At the HSE06 level, the barium bismuth oxide Ba4BiO6 [R-3c] (-1.2% biaxial strain parallel to (10-10)) shows a calculated band gap Eg of 0.00 eV.